Simulation summary

crystal, symmetry, system, measured, method, result
barium thorium oxide, Imma, -, -, DD-r2SCANH with spin-orbit coupling, calculated band-gap energy 5.70 eV
1T-titanium(IV) selenide, P-3m1, -1.5% isotropic strain within the (0001) plane, -, PBE+D3(BJ), softest optical mode frequency at q = 0 (negative if unstable) 140.6 cm⁻¹
palladium antimonide Pd3Sb, Fm-3m, -, -, DFT-r2SCAN, total magnetic moment per atom 0.00 Bohr magnetons per atom
rutile tin(IV) oxide, P4_2/mnm, -, electron mass = 0.3 m_e (density-of-states), r2SCAN+rVV10, me* 0.21 m_e
Ca3Tb7Ga2Si4, C2, -, -, DFT-r2SCAN, ρ_calc 5.94 g cm⁻³; E_compound − E_competing phases 56 meV atom⁻¹; density of states at the Fermi level 0.16 per eV per atom
strontium cobalt oxide Sr7Co2O10, Imm2, -, -, r2SCAN+U, ρ_calc 5.09 g cm⁻³
MgGeAs, Cmcm, -, -, DFT-r2SCAN, formation energy from the elements -0.12 eV atom⁻¹
GdZnPO, R-3m, -, -, r2SCAN+rVV10, ρ_calc 6.72 g cm⁻³; E_compound − E_competing phases -77 meV atom⁻¹; E_coh per atom 5.17 eV atom⁻¹